{"formula": "RbMg2In2Cl7", "sg": "C2/m", "xc": "HSE06 hybrid DFT", "calculated direct band gap [eV]": 4.24, "calculated band gap in the presence of spin-orbit coupling [eV]": 4.21}
{"formula": "Ir₈La₃Sr", "sg": "R3m", "xc": "r2SCAN meta-GGA", "4d-projected local density of states at the Fermi level per eV per strontium atom": 0.19, "5d-projected local density of states at the Fermi level per eV per lanthanum atom": 0.30, "4f-projected local density of states at the Fermi level per eV per lanthanum atom": 0.050, "5d-projected local density of states at the Fermi level per eV per iridium atom": 1.02}
{"formula": "Ga₄NiRu₃", "sg": "Pmmm", "case": "ruthenium-99 Mössbauer spectra", "xc": "r2SCAN meta-GGA", "mean isomer shift δ with respect to metallic ruthenium [mm/s]": -0.60}
{"formula": "Cu₁₂GaGe₃", "sg": "P4/mmm", "xc": "r2SCAN meta-GGA", "reflectivity at 450 nm [%]": 45, "reflectivity at 550 nm [%]": 78, "reflectivity at 633 nm [%]": 87, "reflectivity at 650 nm [%]": 87}
{"formula": "ordered K₀.₅Li₀.₅BeCl₃", "sg": "R-3", "xc": "r²SCAN with spin–orbit coupling", "spin splitting of the valence band [meV]": 0.00, "valence-band spin-splitting coefficient α [eV Å]": 0.00, "CB spin splitting [meV]": 0.00, "SOC-induced spin-splitting parameter α (conduction band) [eV Å]": 0.00}
{"formula": "ordered Ba₀.₅Sr₀.₅Te(110)", "sg": "P4/mmm", "case": "d_slab = 10.2 Å", "xc": "DFT-LDA", "E_vac − E_VBM [eV]": 4.55}
{"formula": "F₅HfRb", "sg": "Cmce", "xc": "r2SCAN meta-GGA", "density-of-states mass of conduction electrons [m_0]": 4.8, "300 K effective density of conduction-band states NC [cm^-3]": 2.6e+20, "energy offset of the second conduction band from the first [eV]": 0.40, "effective hole mass [m_0]": 26, "density-of-states mass md* for holes [m_0]": 25, "effective density of states in the valence band at 300 K [cm^-3]": 3.1e+21}
{"formula": "HgCl2", "sg": "Pnma", "case": "on the r2SCAN+rVV10 structure", "xc": "DD-r²SCANH with spin-orbit coupling", "calculated band gap [eV]": 5.29, "expt.": "band gap = 4.4 eV"}
{"formula": "gamma-GeTe(100)", "sg": "Pnma", "xc": "r²SCAN+rVV10", "semilocal electron affinity χ = E_vac − EC [eV]": 4.13, "surface semi-local DFT ionization potential (IP) [eV]": 4.31, "expt.": "GeTe (R3m): surface electron affinity = 4.2 eV (2e+20 carriers per cm³, from Al-Al2O3-GeTe junction, tunnelling)"}
{"formula": "LiPaRbS₃", "sg": "Cmcm", "xc": "r²SCAN+rVV10", "electron effective mass along [100] [m_0]": 4.6, "electron effective mass along c [m_0]": 7.6, "b-axis electron effective mass [m_0]": 25}
{"formula": "half-Heusler GeNiZr", "sg": "F-43m", "case": "calculated at 600 K", "xc": "r2SCAN meta-GGA", "percentage ratio of third-order to harmonic forces under classical thermal sampling": 17, "percentage share of four-phonon interactions in the scattering of heat-conducting phonons": 12, "percentage of κ_lat carried by phonon coherences": 1}
{"formula": "AgAuO₂", "sg": "Cmcm", "xc": "optB86b-vdW", "D(E) averaged from about 0.2 eV below to about 0.2 eV above EF [states/eV per atom]": 0.144}